DFT results

1. BaPt3Zn2 (P6/mmm): r2SCAN, harmonic, at constant volume r2SCAN harmonic phonon heat capacity at 298 K 144.6 J/(mol K)
2. MnFeNi$_2$B$_4$ (Pmm2, orthorhombic): r2SCAN, harmonic, at constant volume r2SCAN harmonic phonon heat capacity at 298 K 144.0 J/(mol K)
3. MgTe (Fm$\bar{3}$m, cubic), element: Te: r2SCAN+rVV10, harmonic, at constant volume r2SCAN harmonic phonon heat capacity at 298 K 48.0 J/(mol K)
4. bixbyite In$_2$O$_3$: r2SCAN, harmonic, at constant volume r2SCAN harmonic phonon heat capacity at 298 K 99.0 J/(mol K); vs experimental value: heat capacity 92 J/(mol K) (298.15 K)
5. Ti$_6$MnGe (F4$_1$32, cubic): r2SCAN, harmonic, at constant volume r2SCAN harmonic phonon heat capacity at 298 K 187.2 J/(mol K)
6. Y$_5$N (R$\bar{3}$m, rhombohedral): r2SCAN, harmonic, at constant volume r2SCAN harmonic phonon heat capacity at 298 K 140.4 J/(mol K)
7. Li$_2$BaI$_4$ (Cccm, orthorhombic): r2SCAN, harmonic, at constant volume r2SCAN harmonic phonon heat capacity at 298 K 167.3 J/(mol K)
8. NaCa2N (P-3m1): r2SCAN+rVV10, harmonic, at constant volume r2SCAN harmonic phonon heat capacity at 298 K 90.0 J/(mol K)
9. MgHg$_2$ (I4/mmm, tetragonal): r2SCAN, harmonic, at constant volume r2SCAN harmonic phonon heat capacity at 298 K 73.2 J/(mol K)
10. Fe$_7$Ni$_2$ (P$\bar{3}$m1, trigonal): r2SCAN, harmonic, at constant volume r2SCAN harmonic phonon heat capacity at 298 K 204.3 J/(mol K)
11. YAl$_7$N$_8$ (Cm, monoclinic): r2SCAN, harmonic, at constant volume r2SCAN harmonic phonon heat capacity at 298 K 254 J/(mol K)
12. Sc$_2$GeN (P6$_3$/mmc, hexagonal): r2SCAN, harmonic, at constant volume r2SCAN harmonic phonon heat capacity at 298 K 84.0 J/(mol K)